First-principles data

formula, space group, system, method, remark, result, lab value
MgHgS2, P-4m2, "-3% uniaxial strain along [001], other dimensions held", RPBE+SOC, -, harmonic average of the effective mass of holes over crystal directions 0.413 mₑ, -
wurtzite BP, P63mc, +0.8% biaxial strain in the (11-20) plane, PBE+rVV10L, -, harmonic average of the effective mass of holes over crystal directions 0.362 mₑ; E_strain 2.004 meV/atom; mean in-plane normal stress in the tension-positive convention 3.473 GPa, -
WSSe, Imm2, "2D sheet, 1 layer thick", r2SCAN+rVV10, -, harmonic average of the effective mass of holes over crystal directions 0.432 mₑ, -
3C-silicon carbide, F-43m, -2% [110] uniaxial strain, GFN1-xTB (tight binding), doubtful, harmonic average of the effective mass of holes over crystal directions 0.746 mₑ, "unstrained SiC (3C, F-43m): hole mass = 0.45 m_e"
paraelectric lithium tantalate, -, under 16 GPa pressure, AM05, -, harmonic average of the effective mass of holes over crystal directions 0.690 mₑ, -
Hf3SnO8, Pmm2, -, DFT-PBE, doubtful, harmonic average of the effective mass of holes over crystal directions 1.335 mₑ, -
Pb2SbTaO6, Pmm2, -, r2SCAN+rVV10, doubtful, harmonic average of the effective mass of holes over crystal directions 1.267 mₑ, -
orthorhombic perovskite barium titanate, -, "biaxial ε∥ = -0.75%, (010) plane", GLLB-SC, doubtful, harmonic average of the effective mass of holes over crystal directions 1.485 mₑ, -
Mg2RbAgF6, P4/mmm, "superlattice, 1/1 stacking", WC, -, harmonic average of the effective mass of holes over crystal directions 3.038 mₑ, -
rock-salt calcium selenide, Fm-3m, +0.75% [001] uniaxial strain, DFT-PBEsol, -, harmonic average of the effective mass of holes over crystal directions 0.378 mₑ; Voigt–Reuss–Hill shear modulus 34.42 GPa; VRH-averaged elastic modulus E 84.32 GPa; E_strain 0.453 meV/atom; uniaxial stress (tension positive) 0.810 GPa, -
Cd2MnSeTe2, Imm2, "biaxial ε∥ = -1%, (001) plane", DFT (LDA), doubtful: the gap is so narrow that the bands may be inverted, harmonic average of the effective mass of holes over crystal directions 0.101 mₑ, -
ordered AlAs0.5Sb0.5, P-4m2, -, DFT-PBE, -, harmonic average of the effective mass of holes over crystal directions 0.177 mₑ; Voigt–Reuss–Hill shear modulus 33.55 GPa; VRH-averaged elastic modulus E 84.10 GPa; elastic stiffness coefficient c11 107.8 GPa; elastic stiffness coefficient c12 21.71 GPa, -
LiNiO6Cl, P312, -, DFT-PBE, -, harmonic average of the effective mass of holes over crystal directions 4.253 mₑ, -
ordered In0.5Ga0.5S, R3m, -, r2SCAN+D4, -, harmonic average of the effective mass of holes over crystal directions 0.357 mₑ, -
antifluorite lithium telluride, -, -, PBE+D4, -, harmonic average of the effective mass of holes over crystal directions 0.456 mₑ; Voigt–Reuss–Hill shear modulus 19.55 GPa; VRH-averaged elastic modulus E 47.63 GPa; elastic stiffness coefficient c11 49.29 GPa; elastic stiffness coefficient c12 17.57 GPa, -
CdZn2S3, P3m1, -, DFT (LDA), -, harmonic average of the effective mass of holes over crystal directions 0.370 mₑ, -
fluorite calcium fluoride, -, under 2 GPa pressure, DFT-PBEsol, -, harmonic average of the effective mass of holes over crystal directions 1.879 mₑ, -
InBr, Cmcm, -, MS2, -, harmonic average of the effective mass of holes over crystal directions 0.236 mₑ, -
c-boron arsenide, -, -, DFT-PBE, -, harmonic average of the effective mass of holes over crystal directions 0.235 mₑ, -
InI, -, sheet, DFT-PBE, -, harmonic average of the effective mass of holes over crystal directions 0.279 mₑ, -
BAl2P2As, I-4m2, -, SCAN, -, harmonic average of the effective mass of holes over crystal directions 0.306 mₑ; Voigt–Reuss–Hill shear modulus 62.23 GPa; VRH-averaged elastic modulus E 154.7 GPa; elastic stiffness coefficient c11 188.2 GPa; elastic stiffness coefficient c12 32.24 GPa, -
K2PdC2, P-3m1, -, GLLB-SC, doubtful, harmonic average of the effective mass of holes over crystal directions 0.745 mₑ, -
YbMg2SbBi, P3m1, -1.5% [0001] uniaxial strain, SCAN, 4f levels left out, harmonic average of the effective mass of holes over crystal directions 0.189 mₑ; E_strain 1.176 meV/atom; uniaxial stress (tension positive) -0.944 GPa, -
In2Ga3AsN4, P1, +1.6% [001] uniaxial strain, DFT-PBE, doubtful: the gap is so narrow that the bands may be inverted, harmonic average of the effective mass of holes over crystal directions 0.123 mₑ, -
AlB2N2P, I-4m2, +2.4% biaxial strain in the (001) plane, DFT-PBE, -, harmonic average of the effective mass of holes over crystal directions 0.421 mₑ; E_strain 12.77 meV/atom; mean in-plane normal stress in the tension-positive convention 8.932 GPa, -
YScIn2N4, I-4m2, -, DFT-PBEsol, doubtful, harmonic average of the effective mass of holes over crystal directions 0.798 mₑ, -
rock-salt strontium oxide, Fm-3m, -, DFT-PBE, -, harmonic average of the effective mass of holes over crystal directions 0.862 mₑ; Voigt–Reuss–Hill shear modulus 55.47 GPa; VRH-averaged elastic modulus E 136.7 GPa; elastic stiffness coefficient c11 161.2 GPa; elastic stiffness coefficient c12 46.94 GPa, "shear modulus = 58.7 GPa (300 K, Hill average of single-crystal elastic constants), Young's modulus = 143 GPa (cubic, polycrystal, 293 K, isotropic average from single-crystal data), C11 = 175.47 GPa (rock salt, 298 K), C12 = 47 GPa"
ordered Ga0.5In0.5N, I-42d, -, DFT-r2SCAN, -, harmonic average of the effective mass of holes over crystal directions 0.240 mₑ, -
Al6AsP2Sb3, Cm, -1.6% [001] uniaxial strain, DFT-PBE, -, harmonic average of the effective mass of holes over crystal directions 0.214 mₑ; E_strain 1.876 meV/atom; uniaxial stress (tension positive) -1.473 GPa, -
Ca3NSb, Pm-3m, "biaxial ε∥ = -3%, (111) plane", revPBE+D3(BJ), doubtful: the gap is so narrow that the bands may be inverted, harmonic average of the effective mass of holes over crystal directions 0.129 mₑ, -
ordered Ga0.5Al0.5P, R3m, at the lattice parameters of InAlP2, DFT (LDA), -, harmonic average of the effective mass of holes over crystal directions 0.214 mₑ, -
Sr2AsBr, R-3m, -, GLLB-SC, -, harmonic average of the effective mass of holes over crystal directions 0.787 mₑ, -